- Cu1 Hf3 (No. 123), cell parameters taken from Hf3Pd: r2SCAN lowest optical phonon at the zone centre (negative if imaginary) 82.79 cm⁻¹, resistivity from phonons at 300 K (in the basal plane) 49.34 μΩ cm, resistivity from phonons at 300 K (along c) 113.8 μΩ cm, electron-phonon coupling constant λ 0.539, electrons' mean free path at 300 K 2.724 nm